ScZn₂ in P6₃/mmc, no. 194 / r²SCAN / superconducting gap 0.12 meV / London penetration depth 73 nm / coherence length 340 nm / Sommerfeld coefficient with phonon enhancement 8.2 mJ/(K² mol of formula units) / states of both spins at Fermi level 0.80 per eV per atom / plasma energy 3.3 eV
La2PdCuGe4 in Amm2 / r²SCAN / superconducting gap 0.095 meV / London penetration depth 72 nm / coherence length 770 nm / Sommerfeld coefficient with phonon enhancement 9.0 mJ/(K² mol of formula units) / states of both spins at Fermi level 0.32 per eV per atom / plasma energy 3.3 eV